Computed values

When YHf4Fe5 in P4/mmm is calculated with DFT (r2SCAN), the mass per unit volume is 11.44 g/cm³, the average nearest-neighbour interatomic distance is 2.689 Å, the unit-cell edge length a is 3.144 Å, the cell length c is 15.89 Å and the mean distance between the Fe site and its first-shell neighbors is 2.847 Å.
When orthorhombic Fe2OSe2Sr in Pmmn is calculated with DFT (r2SCAN), the band gap pressure coefficient is -32.8 meV/GPa, the theoretical change in band gap per unit volumetric strain is 1.71 eV, the theoretical dE_g^dir/d ln V is 1.32 eV, the normalized volume derivative of the magnetic moment, (V/M)(dM/dV) is 0.19 and the modulus of hydrostatic compression is 52.0 GPa.
When tetragonal AuInSe2 in I-42m is calculated with r2SCAN+rVV10, the theoretical lowest direct energy gap with spin–orbit effects is 2.11 eV.
When monoclinic AcRb2S4U in P2/m is calculated with r2SCAN+rVV10, the local magnetic moment on U is 2.63 μ_B.